DFT results

Q: What does r²SCAN give for Pt$_{5}$GaSn [P4/mmm, No. 123]?
A: The density of states at the Fermi energy is 0.45 per eV per atom.

Task: estimate the r²SCAN result for Y$_{2}$Pt$_{2}$Al [C2/c, No. 15].
Answer: density of states at the Fermi energy 0.66 per eV per atom

Q: What does r2SCAN+rVV10 give for Ca$_{5}$Y$_{3}$Se$_{8}$ [R-3m, No. 166]?
A: The density of states at the Fermi energy is 0.33 per eV per atom.

Q: What does r²SCAN give for Ba2Ca3 [Cmce]?
A: The density of states at the Fermi energy is 0.69 per eV per atom.

Task: estimate the r²SCAN result for Mg$_{2}$Ag$_{4}$Ga [P1, No. 1].
Answer: density of states at the Fermi energy 0.27 per eV per atom

Q: What does r²SCAN give for Y$_{2}$Pd$_{5}$Ag [Pbam, No. 55]?
A: The density of states at the Fermi energy is 0.18 per eV per atom.

Q: What does r²SCAN give for Y$_{6}$CSe$_{3}$S$_{2}$ [C2/m, No. 12]?
A: The density of states at the Fermi energy is 0.33 per eV per atom.

Task: estimate the r2SCAN+rVV10 result for La5Se5S2 [C2/m].
Answer: density of states at the Fermi energy 0.16 per eV per atom

Task: estimate the r²SCAN result for Sc$_{2}$Cu$_{2}$P$_{3}$ [C2/m, No. 12].
Answer: density of states at the Fermi energy 0.083 per eV per atom

Q: What does r²SCAN give for Mg$_{6}$RhPt$_{2}$ [P-3m1, No. 164]?
A: The density of states at the Fermi energy is 0.42 per eV per atom.

Task: estimate the r²SCAN result for Sc3Cu2Zn7 [R-3m].
Answer: density of states at the Fermi energy 0.60 per eV per atom

Q: What does r²SCAN give for Sc$_{5}$AuAl$_{4}$ [P4/mmm, No. 123]?
A: The density of states at the Fermi energy is 0.50 per eV per atom.

Q: What does r²SCAN give for Ni4Rh5 [I4/mmm]?
A: The density of states at the Fermi energy is 1.00 per eV per atom.

Task: estimate the r²SCAN result for La$_{2}$Pd$_{3}$Al$_{4}$Si [P-4m2, No. 115].
Answer: density of states at the Fermi energy 0.61 per eV per atom

Task: estimate the r²SCAN result for V6PtGe [Pm-3].
Answer: density of states at the Fermi energy 1.10 per eV per atom

Task: estimate the r²SCAN result for hcp Sm [P6$_{3}$/mmc, No. 194].
Answer: density of states at the Fermi energy 1.20 per eV per atom